| Crystal | Symmetry | Theory | Result |
|---|---|---|---|
| BaY2AgAu2In3 | Amm2, orthorhombic | r2SCAN meta-GGA | free-carrier plasma energy without interband screening 3.52 eV; smallest principal value of unscreened ħω_p 2.50 eV; energy of the lowest-lying plasmon 11.45 eV; −Re(ε)/Im(ε) at a wavelength of 633 nm 0.19; opaque-surface solar absorptance α_sol 39 %; visible light transmittance of a 10 nm film 25 % |
| Ca2Cu2Ge | C2/c, monoclinic | r2SCAN meta-GGA | optical absorption per unit volume of a small spherical particle in water between 400 and 700 nm 23 μm²/μm³; optical absorption per unit volume of a small spherical particle in water between 700 and 1350 nm 5.4 μm²/μm³ |